{"compound": "tantalum antimonide Ta₅Sb₄", "space_group": "I4/m, #87", "method": "r2SCAN", "temperature coefficient of resistivity at room temperature [% per K]": 0.35, "ρ(77 K) [μΩ cm]": 8.5, "8 nm wire resistivity at room temperature along the best of three axes [μΩ cm]": 59, "current-weighted MFP at room temperature [nm]": 5.9, "Drude scattering time τ at room temperature [fs]": 12, "electronic thermal conductivity κe at room temperature estimated using the Wiedemann-Franz law [W/m-K]": 16}
{"compound": "intermetallic WRu₃", "space_group": "P6̄m2, #187", "method": "r2SCAN", "temperature coefficient of resistivity at room temperature [% per K]": 0.37, "ρ(77 K) [μΩ cm]": 2.6, "8 nm wire resistivity at room temperature along the best of three axes [μΩ cm]": 23, "current-weighted MFP at room temperature [nm]": 3.9, "Drude scattering time τ at room temperature [fs]": 5.4, "electronic thermal conductivity κe at room temperature estimated using the Wiedemann-Franz law [W/m-K]": 40}
{"compound": "ZrB₁₂ (zirconium dodecaboride)", "space_group": "Fm3̄m, #225", "method": "r2SCAN", "temperature coefficient of resistivity at room temperature [% per K]": 0.39, "ρ(77 K) [μΩ cm]": 3.3, "8 nm wire resistivity at room temperature along the best of three axes [μΩ cm]": 30, "current-weighted MFP at room temperature [nm]": 6.5, "Drude scattering time τ at room temperature [fs]": 5.5, "electronic thermal conductivity κe at room temperature estimated using the Wiedemann-Franz law [W/m-K]": 36}